Computed values

| compound | space group | case | functional | remark | result |
|---|---|---|---|---|---|
| RuFeLaSrO₆(0 1 1) slab | Pc | - | r2SCAN meta-GGA | - | surface energy 1.42 J/m2 |
| TiNiS₂ | Pnma | - | r2SCAN meta-GGA | - | shear modulus 66.8 GPa; Young's modulus 166 GPa; Poisson ratio 0.24; density 4.64 g/cm³; hydrostatic bulk modulus 108 GPa; universal anisotropy index 0.05 |
| HfMnPt2 | P4/mmm | - | r2SCAN meta-GGA | - | mean Bader charge (Hf) 1.85 e; mean Bader charge (Mn) 0.71 e; mean Bader charge (Pt) -1.28 e |
| AgCuFr₂SO₃ | Cm | - | DFT (PBEsol) | doubtful | static dielectric constant 8.0 |
| Hg₄CaF₁₀ | I4/m | - | r2SCAN meta-GGA | - | electron mass (in the ab plane) 0.41 m_e; electron mass (along c) 0.40 m_e |
| Zn₅O₄S | Pnma | - | r2SCAN meta-GGA | - | net magnetic moment 0.00 μB/atom |
| C₂H₄S₂ | Pna2₁ | - | HSE06+D3 | - | volume 14.6 Å³/atom |
| W₂NaRb₃O₈ | P3̄m1 | As-on-O substitution (As_O) (2-fold site), 1 in 16 | r2SCAN meta-GGA | doubtful: the cell's symmetry or starting geometry may have kept it from a lower structure | substitution energy 5.44 eV |